Simulation summary

r2SCAN meta-GGA gives LiSrRuF6 (space group P312) an other spins edge below the valence band top of 0.41 eV and an other spins edge above the conduction band bottom of 1.56 eV.
HSE06 hybrid DFT predicts that CsKB₂H₈ (space group #166) has a theoretical band gap of 6.98 eV.